Calculated properties

RuLaSi₃ in #107 / DFT-r2SCAN (remark: the crystal is unstable) / reaction energy for releasing solid La: 1.79 eV per La atom